formula  space group  case  functional  remark  result
orthorhombic Ba-Pd-Zn compound BaPdZn2  Cmcm  (001) surface plane, film thickness 15.1 Å  DFT (r2SCAN)  -  density of states within about 0.2 eV of the Fermi level 0.494 states/eV per atom
InGa3P2Sb2  P3m1  -  rMS-RPBEl  -  density of states within about 0.2 eV of the Fermi level 0.035 states/eV per atom
tetragonal Ba-Sr-Mg compound Ba5Sr4Mg  P4/mmm  -  HISS  -  density of states within about 0.2 eV of the Fermi level 1.002 states/eV per atom
hexagonal strontium copper germanide (SrCuGe)  P6_3/mmc  -  hybrid DFT (HSE06)  -  density of states within about 0.2 eV of the Fermi level 0.465 states/eV per atom
tetragonal Sc-Zn-Al compound ScZn2Al  P4/mmm  -  DFT (LDA)  -  density of states within about 0.2 eV of the Fermi level 0.594 states/eV per atom; mean Fermi velocity 5.448 10⁵ m/s
WPdNi2Ge2  P4mm  +3.38% shear strain between [110] and [001]  DFT (LDA)  -  density of states within about 0.2 eV of the Fermi level 0.766 states/eV per atom
tetragonal Ga4AlN4As  I-4m2  under 20 GPa  DFT (r2SCAN)  -  density of states within about 0.2 eV of the Fermi level 0.059 states/eV per atom
orthorhombic Au-Ag compound AuAg2  Immm  (100) surface plane, film thickness 7.1 Å  MS0  doubtful  density of states within about 0.2 eV of the Fermi level 0.401 states/eV per atom
tetragonal Rh-Pt compound Rh8Pt  I4/mmm  (100) surface plane, film thickness 8.1 Å  DFT (PBEsol)  -  density of states within about 0.2 eV of the Fermi level 1.735 states/eV per atom
orthorhombic palladium ruthenium germanide (PdRu5Ge3)  Amm2  -  DFT (LDA)  -  density of states within about 0.2 eV of the Fermi level 0.926 states/eV per atom
NaCl-type CdSe  -  -  optB86b-vdW  -  density of states within about 0.2 eV of the Fermi level 0.333 states/eV per atom; mean Fermi velocity 3.978 10⁵ m/s
tetragonal Ca-Pd-In compound CaPd4In2  P4_2/mnm  (100) surface plane, film thickness 3.9 Å  optB88-vdW  doubtful  density of states within about 0.2 eV of the Fermi level 0.458 states/eV per atom